Computed values

PET-OMAD-S (machine-learned potential) predicts that Au₄Si (space group I4/m) has a cell volume V of 165.7 Å³, a number of formula units Z of 2 and a volume per atom of 16.57 Å³.

LDA gives awaruite (Ni₃Fe) a cell volume V of 41.05 Å³ and a number of formula units Z of 1.

r2SCAN+SOC gives Mg₃ZnSe₃Te (space group Pm) a cell volume V of 216.3 Å³ and a number of atoms in the cell of 8.

HSE06 predicts that LaInGe₂ (space group P3̄m1) has a cell volume V of 200.5 Å³ and a number of atoms in the cell of 8.

MACE-MPA-0 (machine-learned potential) gives PtRh₂Zn (space group Cmmm) a cell volume V of 115.9 Å³ and a number of formula units Z of 2.

r²SCAN predicts that Hf₄TeS (space group P3̄m1) has a cell volume V (12 atoms) of 255.1 Å³ and a volume per atom of 21.26 Å³.

r²SCAN gives TiIr3SiGe (space group P-6m2) a cell volume V of 86.24 Å³, a number of atoms in the cell of 6 and a volume per atom of 14.37 Å³.

r2SCAN+rVV10 gives K₃Au₃Bi₂ (space group I4̄3m) a cell volume V of 955.5 Å³ and a number of atoms in the cell of 32.

SevenNet-l3i5 (machine-learned potential) predicts that γ-CuI (space group F4̄3m) has a cell volume V (8 atoms) of 222.0 Å³ and a volume per atom of 27.76 Å³.

r2SCAN+rVV10 gives Ca₆HfO₈ (space group Fm3̄m) a cell volume V of 856.8 Å³ and a number of formula units Z of 4.

r²SCAN gives antifluorite Na₂Se a cell volume V of 313.5 Å³ and a number of formula units Z of 4.

MACE-MPA-0 (machine-learned potential) predicts that TaNbInC (space group P-3m1) has a cell volume V of 129.0 Å³ and a number of formula units Z of 2.